Simulation summary

Within PBEsol, BiGa2Ir4Nb4Sb in I-4, #82 is found to have a cell volume of 454.6 Å³ and a number of formula units Z of 2.